We ran r2SCAN+rVV10 on Na3Ca2TaSe6 (C2/m, no. 12) and found that its conventional cell volume (24 atoms) is 580.1 Å³.

When In2Te (P-3m1, no. 164) is calculated with HSE06, the conventional cell volume is 94.59 Å³ and the number of atoms in the cell is 3.

We ran PBEsol on Ti3Al2N5 (C2/m, no. 12) and found that its conventional cell volume (Z = 2) is 178.8 Å³ and its volume per atom is 8.938 Å³.

We ran PET-MAD-S 1.6 (machine-learned potential) on Mg4Sn3GeN8 (P1) and found that its conventional cell volume is 214.8 Å³, its number of formula units Z is 1 and its volume per atom is 13.42 Å³.

We ran PBEsol on NaNi2In2 (C2/m, no. 12) and found that its conventional cell volume is 194.9 Å³, its number of formula units Z is 2 and its volume per atom is 19.49 Å³.

When Nb3Au2 (I4/mmm, no. 139) is calculated with r2SCAN, the conventional cell volume (Z = 2) is 176.9 Å³ and the volume per atom is 17.69 Å³.

When Ti4Ta3N7 (R3, no. 146) is calculated with r2SCAN, the conventional cell volume (hexagonal axes) is 420.8 Å³ and the number of atoms in the cell is 42.

When Sr2Pd3CuAs4 (P-4m2, no. 115) is calculated with r2SCAN, the conventional cell volume (Z = 1) is 197.3 Å³ and the volume per atom is 19.73 Å³.

When GdRu2Si2 (I4/mmm, no. 139) is calculated with HISS, the conventional cell volume is 164.9 Å³, the number of atoms in the cell is 10 and the volume per atom is 16.49 Å³.

We ran PBEsol on Mg2GeO4 (P-3m1) and found that its conventional cell volume is 154.7 Å³ and its number of formula units Z is 2.

We ran r2SCAN on TaCo3 (P63/mmc, no. 194) and found that its conventional cell volume is 93.22 Å³ and its number of atoms in the cell is 8.

When Sc2NS (R3m, no. 160) is calculated with PBEsol, the conventional cell volume (hexagonal axes, Z = 3) is 168.1 Å³.

When LaN (P63/mmc) is calculated with revPBE0, the conventional cell volume is 86.00 Å³ and the number of formula units Z is 2.

When IrSe2 (Pnma, no. 62) is calculated with PBEsol, the conventional cell volume is 466.1 Å³ and the number of atoms in the cell is 24.

When La3RuN (Pnma) is calculated with r2SCAN, the conventional cell volume (20 atoms) is 476.4 Å³.

When NaBiTi2O6 (C2/c) is calculated with optPBE-vdW, the conventional cell volume is 634.2 Å³ and the number of atoms in the cell is 40.

We ran r2SCAN on MgPdBr6 (P-31c, no. 163) and found that its conventional cell volume (Z = 2) is 460.3 Å³.

When Nb6PtCu (Pm-3, no. 200) is calculated with r2SCAN, the conventional cell volume (Z = 1) is 135.8 Å³.

We ran AM05 on SrPbBr2Cl2 (P-4m2, no. 115) and found that its conventional cell volume is 184.9 Å³ and its number of atoms in the cell is 6.

We ran r2SCAN on FeCo4Al5 (P4/mmm, no. 123) and found that its conventional cell volume (10 atoms) is 116.1 Å³ and its volume per atom is 11.61 Å³.

We ran r2SCAN on PaIrSn (F-43m, no. 216) and found that its conventional cell volume is 286.8 Å³ and its number of formula units Z is 4.

When TlAgSe2 (P-31m, no. 162) is calculated with optB88-vdW, the conventional cell volume is 696.5 Å³, the number of formula units Z is 6 and the volume per atom is 29.02 Å³.

We ran HSE06 on BaInAlTe4 (P4/nbm, no. 125) and found that its conventional cell volume (Z = 2) is 530.9 Å³ and its volume per atom is 37.92 Å³.

When CuV2O5 (P-1) is calculated with r2SCAN+U, the conventional cell volume is 182.6 Å³ and the number of atoms in the cell is 16.

When ZnAlON (Pmc21, no. 26) is calculated with r2SCANh, the conventional cell volume (Z = 2) is 87.68 Å³ and the volume per atom is 10.96 Å³.

We ran PET-OMat-S (machine-learned potential) on Ba2TiS2Te2 (I4/mmm) and found that its conventional cell volume (14 atoms) is 420.7 Å³.

We ran r2SCAN on Zr3SiN2 (P63/mmc, no. 194) and found that its conventional cell volume (Z = 2) is 171.2 Å³ and its volume per atom is 14.27 Å³.

We ran SevenNet-0+D3(BJ) (machine-learned potential) on NaZrPO5 (C2/c, no. 15) and found that its conventional cell volume is 413.4 Å³, its number of atoms in the cell is 32 and its volume per atom is 12.92 Å³.

When LaScPt2Zn (I-4m2, no. 119) is calculated with HSE06, the conventional cell volume (Z = 2) is 209.6 Å³.

We ran MACE-MPA-0 (machine-learned potential) on ZrWV4 (F-43m, no. 216) and found that its conventional cell volume is 367.3 Å³ and its number of atoms in the cell is 24.

When Sr3GeO (R-3, no. 148) is calculated with r2SCAN+rVV10, the conventional cell volume (hexagonal axes) is 845.4 Å³ and the number of formula units Z is 6.

We ran PBE+U on Li2GeWO6 (P4/m, no. 83) and found that its conventional cell volume is 103.9 Å³ and its number of atoms in the cell is 10.